DFT results

Compound & Theory & Remark & n-type barrier height [eV] & p-type barrier height [eV] \\
\hline
Ir(100)/ML PtS$_2$ contact & r2SCAN+rVV10 with HSE06 band edges & the sheet didn't stay whole; this method failed a lab check: a barrier's change between two contacts, against spectra & 1.20 & 1.45 \\
P63/mmc Zr(0001) on C2/m Lu2Si2O7(110) & r2SCAN+rVV10 with HSE06 band edges & this method failed a lab check: a barrier's change between two metals on one substrate & 1.35 & 5.37 \\